compound; space group; case; method; result
Sb4AsF15; Ama2; -; r²SCAN; magnetization M 0.00 μB/atom
Mg3ZnO4; P4/mmm; -0.8% biaxial strain parallel to (001); HSE; calculated bandgap 4.47 eV